- Fe₂Co₅(401) surface (space group C2/m): DFT (r2SCAN) (remark: on (401), next to Co) r²SCAN barrier height ΔE‡ for dissociating adsorbed H₂ 0.12 eV, r²SCAN co-adsorption energy of adjacent H₂ fragments -0.99 eV, r²SCAN transition state energy for dissociative chemisorption of H₂ -0.09 eV